{"compound": "trigonal Rb3Np(PO4)2", "space_group": "No. 164", "method": "r2SCAN+U", "electric field gradient V_zz at P [×10²¹ V/m²]": -2.88, "quadrupole asymmetry parameter for phosphorus": 0.00}